Computed values

Formula  Space group  Theory  Direct absorption edge (α = 1 μm⁻¹) [eV]  Calculated absorption threshold measured from the band-gap energy [eV]  Direct absorption edge (α = 10 μm⁻¹) [eV]  Absorption coefficient at 589 nm from direct transitions [per μm]  Ideal solar cell efficiency for a 0.5 μm thick absorber with direct absorption only [%]
Eu(NH3)2Br2  C2/m  r²SCAN+rVV10 shifted to the HSE06 gap  3.33  0.54  4.27  0.00  2.9
dipotassium yttrium pentafluoride (K2YF5)  Pnma  r²SCAN shifted to the HSE06 gap  9.43  0.21  10.14  0.00  0.0
strontium bismuth gallium oxide (Sr2BiGaO5)  Cmc2_1  r²SCAN shifted to the HSE06 gap  3.33  0.25  4.08  0.00  1.9
KNaPaF6  P-3  r²SCAN shifted to the HSE06 gap  4.12  0.70  7.08  0.00  0.2
C7H7ClN2O3  C2/c  r²SCAN+rVV10 shifted to the HSE06 gap  3.15  0.04  3.94  0.00  3.1
magnesium nickel aluminum oxide (MgNiAl4O8)  R3m  r²SCAN+U shifted to the HSE06 gap  5.44  0.27  5.65  0.00  0.0
B2 Cs1 O6 Pa1  Pmn2_1  r²SCAN shifted to the HSE06 gap + SOC  5.27  0.39  6.00  0.00  0.0
B4 F3 Fe1 K1 O6  P2_1/c  r²SCAN+U shifted to the HSE06 gap  6.40  2.13  7.77  0.00  0.0
C4H2OS4  P21/c  r²SCAN+rVV10 shifted to the HSE06 gap  3.40  0.06  3.53  0.00  1.7
KV3O6(SeO3)2  P63  r²SCAN shifted to the HSE06 gap  4.21  0.12  4.50  0.00  0.0